formula  method  computed Eg(top layer) [eV]
ZrSeS/Bi₂Te₃ bilayer  HSE06 with r2SCAN's spin-orbit shift  1.38